DFT results

According to DFT-r2SCAN, Y3In in I4/mmm has a unscreened plasma energy of free electrons of 1.41 eV, a least unscreened plasma energy over polarisations of 1.33 eV, a lowest plasmon of 12.56 eV, a plasmonic quality −ε1/ε2 at 633 nm of 0.36, a sunlight absorbed by an opaque piece of 42 % and a daylight through a 10 nm film of 30 %.